Calculated properties

[HSE06@PBE] Na₅LiSe₃ [No. 189], at 2 gigapascals: calculated band gap = 1.79 eV